First-principles data

monoclinic rubidium copper trichloride (RbCuCl<sub>3</sub>) [C2/c, #15] | HSE06 | calculated E<sub>g</sub>^dir: 2.72 eV
monoclinic C<sub>14</sub>H<sub>12</sub>CdN<sub>6</sub>O<sub>6</sub> [P2<sub>1</sub>/c, #14] | HSE06 | calculated E<sub>g</sub>^dir: 3.22 eV | calculated energy gap including spin-orbit interaction: 3.22 eV
orthorhombic Ba<sub>2</sub>CaS<sub>3</sub> [Immm, #71] | r²SCAN+rVV10 | calculated E<sub>g</sub>^dir: 2.58 eV
rhombohedral MgNiAl<sub>2</sub>O<sub>6</sub> [R-3, #148] | r2SCAN | calculated E<sub>g</sub>^dir: 1.27 eV
trigonal lithium hexafluorohafnate (Li<sub>2</sub>HfF<sub>6</sub>) [P-31m, #162] | r2SCAN | calculated E<sub>g</sub>^dir: 8.41 eV | calculated energy gap including spin-orbit interaction: 8.22 eV
C2H3MnN9O [P21/c] | HSE06 | calculated E<sub>g</sub>^dir: 4.49 eV
orthorhombic BaCo<sub>2</sub>O<sub>3</sub> [Fdd2, #43] | r²SCANh | calculated E<sub>g</sub>^dir: 2.99 eV | crystallographic density D<sub>x</sub>: 5.75 g/cc | energy above the lowest-energy combination of other phases: -4 meV per atom
ZnWN2 [P63/mmc] | HSE06 | calculated E<sub>g</sub>^dir: 2.39 eV